Computed values

cubic MgS(100)/rock-salt MgO(100) by r2SCAN+rVV10 → interfacial work of separation 0.455 J/m², shortest nearest-neighbor distance across the interface 2.09 angstrom, interfacial dipole energy 0.702 eV
Cu3Au(111) bonded to LiNbO3(11−20) (lithium niobate structure) by r2SCAN+rVV10 (remark: this method failed a lab check: a work of adhesion's change between two substrates) → interfacial work of separation 0.900 J/m², metal–substrate work of adhesion Wa (not exceeding 2σ_metal) 0.901 J/m², contact angle 117 deg
cubic InP(110)/tetragonal AlGaAs2(100) [zincblende (110)] by r2SCAN+rVV10 → interfacial work of separation 1.93 J/m², shortest nearest-neighbor distance across the interface 2.35 angstrom, interfacial dipole energy -0.0644 eV
Pb(001) bonded to HfSi2(101) (C49 structure) by r2SCAN+rVV10 → interfacial work of separation 1.19 J/m², metal–substrate work of adhesion Wa (not exceeding 2σ_metal) 0.93 J/m², contact angle 0 deg, separation between the metal and substrate slabs 2.17 angstrom
Fm-3m KCl(100) on R-3m NaLuS2(10-14) by r2SCAN+rVV10 → interfacial work of separation 0.265 J/m², shortest nearest-neighbor distance across the interface 2.80 angstrom, interfacial dipole energy -0.706 eV
orthorhombic ScAlN2(100) [wurtzite (11-20)]/orthorhombic GeSe(100) by r2SCAN+rVV10 → interfacial work of separation 1.36 J/m², shortest nearest-neighbor distance across the interface 1.93 angstrom, interfacial dipole energy -2.49 eV
bcc Na(111)/cubic LaSn3(111), coincidence cell 2 by r2SCAN+rVV10 → interfacial work of separation 0.777 J/m², shortest nearest-neighbor distance across the interface 3.10 angstrom, contact potential difference V_CPD -1.04 eV
cubic KMgF3(100)/tetragonal BaTiO3(100) by r2SCAN+rVV10 → interfacial work of separation 1.88 J/m², shortest nearest-neighbor distance across the interface 2.02 angstrom, interfacial dipole energy 1.58 eV
rhombohedral MgCN2(01-12)/cubic KCl(100) by r2SCAN+rVV10 → interfacial work of separation 0.267 J/m², shortest nearest-neighbor distance across the interface 2.77 angstrom, interfacial dipole energy 0.662 eV
tetragonal InGaP2(112) [zincblende (110)]/rhombohedral Ga7Te10(01-12) by r2SCAN+rVV10 → interfacial work of separation 0.68 J/m², shortest nearest-neighbor distance across the interface 2.30 angstrom, interfacial dipole energy -0.03 eV
D88 Ti5Si3(10-11)/orthorhombic Co2Si(101) by r2SCAN+rVV10 → interfacial work of separation 5.02 J/m², shortest nearest-neighbor distance across the interface 2.16 angstrom, contact potential difference V_CPD -1.40 eV
cubic NiAl(110)/monoclinic Ga2O3(100) by r2SCAN+rVV10 (remark: this method failed a lab check: work of separation) → interfacial work of separation 0.996 J/m²
Pnnm NiSb2(010) on I4/mmm NbPd3(001) by r2SCAN+rVV10 → interfacial work of separation 2.60 J/m², shortest nearest-neighbor distance across the interface 2.47 angstrom, contact potential difference V_CPD -0.07 eV
tetragonal InGaP2(100) [zincblende (110)]/cubic Rb2Se(111), coincidence cell 3 by r2SCAN+rVV10 → interfacial work of separation 0.304 J/m², shortest nearest-neighbor distance across the interface 2.66 angstrom, interfacial dipole energy 2.10 eV
rhombohedral Ni3C(01-12)/rhombohedral AlF3(11-20) by r2SCAN+rVV10 (remark: this method failed a lab check: work of separation) → interfacial work of separation 0.61 J/m²
cubic NaBr(100)/SiC(110) (F-43m) by r2SCAN+rVV10 → interfacial work of separation 0.335 J/m², shortest nearest-neighbor distance across the interface 2.54 angstrom, interfacial dipole energy -1.25 eV
rhombohedral InSe(0001)/trigonal MgO2H2(0001) by r2SCAN+rVV10 → interfacial work of separation 0.21 J/m², shortest nearest-neighbor distance across the interface 2.49 angstrom, interfacial dipole energy 0.20 eV
Co(0001) bonded to Pt2Si(100) (ThH2 structure) by r2SCAN+rVV10 → interfacial work of separation 3.56 J/m², metal–substrate work of adhesion Wa (not exceeding 2σ_metal) 3.56 J/m², contact angle 67 deg, separation between the metal and substrate slabs 2.09 angstrom
trigonal CaCd2P2(10-11)/hexagonal ZnO(10-10) by r2SCAN+rVV10 → interfacial work of separation 1.09 J/m², shortest nearest-neighbor distance across the interface 2.28 angstrom, interfacial dipole energy -0.567 eV
Bi(0001) bonded to Al-terminated V2AlC(0001) (211 MAX structure) by r2SCAN+rVV10 → interfacial work of separation 0.790 J/m², contact angle 0 deg, separation between the metal and substrate slabs 2.62 angstrom
hexagonal MoS2(0001)/rhombohedral LaAlO3(0001) by r2SCAN+rVV10 → interfacial work of separation 0.381 J/m², shortest nearest-neighbor distance across the interface 2.99 angstrom, interfacial dipole energy 0.0764 eV
TiSi2(010) (Cmcm)/cubic SrS(100) by r2SCAN+rVV10 (remark: this method failed a lab check: work of separation) → interfacial work of separation 0.856 J/m²
hexagonal NiSb(10-11)/stannite Ag2ZnSnS4(110) by r2SCAN+rVV10 (remark: this method failed a lab check: work of separation) → interfacial work of separation 1.42 J/m²
cubic Cu3TaS4(110)/cubic Si(110), coincidence cell 2 by r2SCAN+rVV10 → interfacial work of separation 1.16 J/m², shortest nearest-neighbor distance across the interface 2.23 angstrom, interfacial dipole energy -0.688 eV
α-Th(111)/4H SiC(0001)B, coincidence cell 2 by r2SCAN+rVV10 (remark: this method failed a lab check: work of separation) → interfacial work of separation 3.98 J/m²
rhombohedral Bi2Se3(0001)/orthorhombic CaSO4(100) by r2SCAN+rVV10 → interfacial work of separation 0.24 J/m², shortest nearest-neighbor distance across the interface 3.09 angstrom, interfacial dipole energy -0.15 eV
orthorhombic Ag2SO4(111)/orthorhombic BaTiO3(100), coincidence cell 2 by r2SCAN+rVV10 → interfacial work of separation 1.10 J/m², shortest nearest-neighbor distance across the interface 2.11 angstrom, interfacial dipole energy -0.00753 eV
bcc Na(100)/cubic TaC(100) by r2SCAN+rVV10 → interfacial work of separation 0.809 J/m², shortest nearest-neighbor distance across the interface 2.46 angstrom, contact potential difference V_CPD -1.02 eV
cubic LaRu2(111)/rhombohedral MoS2(0001) by r2SCAN+rVV10 (remark: this method failed a lab check: work of separation) → interfacial work of separation 1.33 J/m²
fcc Au(111)/trigonal Ag2BaS2(0001) by r2SCAN+rVV10 (remark: this method failed a lab check: work of separation) → interfacial work of separation 1.17 J/m²
rhombohedral NaBiO3(0001)/hexagonal MoSe2(0001) by r2SCAN+rVV10 → interfacial work of separation 0.345 J/m², shortest nearest-neighbor distance across the interface 3.10 angstrom, interfacial dipole energy -0.395 eV
bcc Na(110)/cubic TiIr3(111), coincidence cell 2 by r2SCAN+rVV10 → interfacial work of separation 1.67 J/m², shortest nearest-neighbor distance across the interface 2.81 angstrom, contact potential difference V_CPD -2.21 eV